{"compound": "Pd", "space_group": "R3̄m", "method": "PET-MAD-S 1.6 (machine-learned potential)", "cell volume V (hexagonal axes, 9 atoms) [Å³]": 134.7, "volume per atom [Å³]": 14.97}
{"compound": "ZrPtBa₃S₆", "space_group": "Cc", "method": "r²SCAN", "cell volume V (Z = 4) [Å³]": 1161}
{"compound": "PtSn₂VS₈", "space_group": "Cm", "method": "r²SCAN+D3(BJ)", "cell volume V [Å³]": 504.5, "number of formula units Z": 2}
{"compound": "Ce2N2Se", "space_group": "P-3m1", "method": "GGA-PBEsol", "cell volume V [Å³]": 90.50, "number of atoms in the cell": 5}
{"compound": "1T-VCl₂", "method": "optB86b-vdW", "cell volume V [Å³]": 61.35, "number of formula units Z": 1}
{"compound": "YGaHf2Se6", "space_group": "P-31m", "method": "r²SCAN+rVV10", "cell volume V (10 atoms) [Å³]": 263.7, "volume per atom [Å³]": 26.37}
{"compound": "ordered PbZnS₀.₅Te₁.₅", "space_group": "C2/m", "method": "MACE-MPA-0 (machine-learned potential)", "cell volume V [Å³]": 512.3, "number of atoms in the cell": 16}
{"compound": "MoTiN₂", "space_group": "P6̄m2", "method": "PET-OMat-S (machine-learned potential)", "cell volume V (Z = 1) [Å³]": 39.71}
{"compound": "C6N4", "space_group": "P21/c", "method": "rVV10", "cell volume V [Å³]": 298.8, "number of atoms in the cell": 20, "volume per atom [Å³]": 14.94}
{"compound": "Hf₂SnBaO₆", "space_group": "P4/mmm", "method": "GGA-PBEsol", "cell volume V [Å³]": 142.0, "number of formula units Z": 1, "volume per atom [Å³]": 14.20}
{"compound": "Cr₂Mo", "space_group": "Fd3̄m", "method": "GGA-PBEsol", "cell volume V (Z = 8) [Å³]": 304.7}
{"compound": "Co₅NiPt₄", "space_group": "Cmmm", "method": "r²SCAN+rVV10", "cell volume V (20 atoms) [Å³]": 254.0, "volume per atom [Å³]": 12.70}
{"compound": "CeH₂P₂O₆", "space_group": "P3̄m1", "method": "r²SCAN+rVV10", "cell volume V (Z = 1) [Å³]": 148.4}
{"compound": "PbSnAu₂Ag₂O₄", "space_group": "C2", "method": "TM", "cell volume V (20 atoms) [Å³]": 331.8}
{"compound": "Al₄CuMo₅", "space_group": "P4/mmm", "method": "r²SCAN", "cell volume V (10 atoms) [Å³]": 148.7}
{"compound": "Al₂InSb₂As", "space_group": "Imm2", "method": "GGA-PBEsol", "cell volume V (Z = 2) [Å³]": 345.4}
{"compound": "Cu16Mg7TiO32", "space_group": "C2", "method": "r²SCAN+U", "cell volume V (112 atoms) [Å³]": 1253}
{"compound": "NbTaZnSr₃O₉", "space_group": "P3m1", "method": "HSE", "cell volume V [Å³]": 194.4, "number of formula units Z": 1}
{"compound": "rocksalt SrS", "space_group": "Fm3̄m", "method": "LAK", "cell volume V [Å³]": 224.8, "number of atoms in the cell": 8}
{"compound": "VKF₆", "space_group": "Fm3̄m", "method": "GGA-PBE", "cell volume V (32 atoms) [Å³]": 727.7}
{"compound": "V₂PbBaO₇", "space_group": "P2₁/c", "method": "r²SCAN+rVV10", "cell volume V [Å³]": 672.3, "number of atoms in the cell": 44, "volume per atom [Å³]": 15.28}
{"compound": "CoCuSn6", "space_group": "R-3", "method": "GGA-PBEsol", "cell volume V (hexagonal axes, Z = 3) [Å³]": 541.5}
{"compound": "BeGeF₄", "space_group": "P4/n", "method": "r²SCAN+rVV10", "cell volume V [Å³]": 143.3, "number of formula units Z": 2}
{"compound": "Y₃O₄Br", "space_group": "P4/mmm", "method": "GGA-PBEsol", "cell volume V [Å³]": 133.9, "number of formula units Z": 1}
{"compound": "Sn₂PbBaO₆", "space_group": "Pmm2", "method": "optB86b-vdW+U", "cell volume V [Å³]": 141.7, "number of formula units Z": 1}
{"compound": "Ni₂NaAs₂", "space_group": "I4/mmm", "method": "r²SCAN", "cell volume V [Å³]": 160.5, "number of atoms in the cell": 10}
{"compound": "In2SiCl6", "space_group": "Fm-3m", "method": "r²SCAN+rVV10", "cell volume V (Z = 4) [Å³]": 874.1, "volume per atom [Å³]": 24.28}
{"compound": "TiGeSb", "space_group": "P4/nmm", "method": "r²SCAN", "cell volume V (6 atoms) [Å³]": 113.0, "volume per atom [Å³]": 18.84}
{"compound": "AlPO₄", "space_group": "Cc", "method": "r²SCAN0", "cell volume V (Z = 4) [Å³]": 322.1}
{"compound": "WSTe", "space_group": "P-6m2", "method": "PBE+D3(BJ)", "cell volume V [Å³]": 123.3, "number of formula units Z": 2}
{"compound": "Sn₄Ag₂Cu", "space_group": "C2/m", "method": "HSE", "cell volume V [Å³]": 311.1, "number of formula units Z": 2, "volume per atom [Å³]": 22.22}
{"compound": "SiSn", "space_group": "C2/c", "method": "HSE", "cell volume V [Å³]": 426.5, "number of formula units Z": 8}